First-principles data

We ran r2SCAN with HSE06 band edges on Pm on the Ca site in CaLu2O4 (space group Pnma) and found that its unpaired electron count excluding 4f shells at charge +1 is 0.00, its unpaired electron count excluding 4f shells at charge 0 is 1 and its unpaired electron count excluding 4f shells at charge -1 is 0.00.
When Dy on the Cu site in RbCu2VS4 (space group Ama2) (Wyckoff 4b, (x, y, z) = (0.25, 0.4, 0.25)) is calculated with r2SCAN with HSE06 band edges (remark: further charges may be stable), the unpaired electron count excluding 4f shells at charge +2 is 0.00 and the unpaired electron count excluding 4f shells at charge +1 is 1.